Simulation summary

Compound & Space group & Method & Ratio of the lowest phonon gap's upper edge to its lower by PBEsol (1 if there is no gap) & Zero-point energy by PBEsol [meV per atom] & Vibrational entropy at 298 K by PBEsol [J/(mol K)] & Harmonic heat capacity at 298 K by PBEsol [J/(mol K)] \\
\hline
LiBiSe$_{2}$ & No. 166 & PBEsol, harmonic & 1.00 & 23.0 & 165.6 & 96.4 \\
RbBiOSe & No. 129 & PBEsol, harmonic & 2.63 & 25.8 & 177.2 & 93.6 \\